PBE run on cubic CsCaAlF6 (space group F-43m) finished: density = 3.51 g/cm^3, energy relative to competing phases = 61 meV/atom, cohesive energy = 4.92 eV per atom